First-principles data

tetragonal BaLi4NaSb3 (P4/mmm) by r2SCAN+rVV10 → theoretical density 4.31 g/cm3, cohesion energy 2.85 eV/atom, total DOS at the Fermi energy 0.029 per eV per atom
orthorhombic MnLiRbO3 (Cmcm) by r2SCAN+U → theoretical density 4.31 g/cm3
β-MoGe2 (I4/mmm) by DFT-r2SCAN → theoretical density 8.88 g/cm3, cohesion energy 4.56 eV/atom, total DOS at the Fermi energy 0.116 per eV per atom; vs observed: density = 8.91 g/cm³ (β, MoSi2 type, calculated from X-ray cell)
Ca(OH)2·5H2O (P1) by DFT-r2SCAN → theoretical density 1.86 g/cm3, formation energy with respect to competing phases 31 meV/atom, cohesion energy 3.76 eV/atom
orthorhombic NaIOF2 (Cmc21) by DFT-r2SCAN → theoretical density 3.77 g/cm3, formation energy with respect to competing phases 126 meV/atom, cohesion energy 2.96 eV/atom
tetragonal Bi4Y2BaTe2 (P4mm) by rev-vdW-DF2 → theoretical density 7.85 g/cm3, formation energy with respect to competing phases 103 meV/atom, total DOS at the Fermi energy 0.26 per eV per atom
cubic VZr (Pm-3m) by DFT-PBEsol → theoretical density 6.643 g/cm3, average nearest-neighbor distance 2.847 angstrom, average distance from V to its 8 nearest neighbors 2.847 angstrom, average distance from Zr to its 8 nearest neighbors 2.847 angstrom
tetragonal FeNi2Se4 (I-42m) by DFT-r2SCAN → theoretical density 5.25 g/cm3, formation energy with respect to competing phases 120 meV/atom, cohesion energy 3.70 eV/atom, total DOS at the Fermi energy 0.52 per eV per atom
rock-salt ScS (Fm-3m) by r2SCAN+D4 → theoretical density 3.66 g/cm3, total DOS at the Fermi energy 0.504 per eV per atom; vs observed: density = 3.66 g/cm³ (NaCl type, 298 K)
tetragonal VNaO2 (I41/a) by DFT-r2SCAN → theoretical density 4.31 g/cm3, cohesion energy 5.23 eV/atom
cubic MnCr (Pm-3m) by r2SCAN+rVV10 → theoretical density 6.42 g/cm3, cohesion energy 3.58 eV/atom, total DOS at the Fermi energy 0.652 per eV per atom
rhombohedral Au3CuNaK (R3m) by DFT-r2SCAN → theoretical density 9.91 g/cm3, cohesion energy 2.92 eV/atom, total DOS at the Fermi energy 0.25 per eV per atom
Ag6W4S11 (P21/m) by DFT-r2SCAN → theoretical density 6.24 g/cm3, formation energy with respect to competing phases 30 meV/atom, cohesion energy 4.43 eV/atom
CaCu5-type Co5La by DFT-r2SCAN → theoretical density 8.13 g/cm3, cohesion energy 4.55 eV/atom, total DOS at the Fermi energy 0.773 per eV per atom; vs observed: density = 8 g/cm³ (CaCu5 type)
VO2F (Pmn21) by r2SCAN+U+rVV10 → theoretical density 3.72 g/cm3, formation energy with respect to competing phases 38 meV/atom
trigonal Bi2Pd3Te2 (P-3m1) by DFT-r2SCAN → theoretical density 9.83 g/cm3, formation energy with respect to competing phases 29 meV/atom, cohesion energy 3.38 eV/atom, total DOS at the Fermi energy 0.45 per eV per atom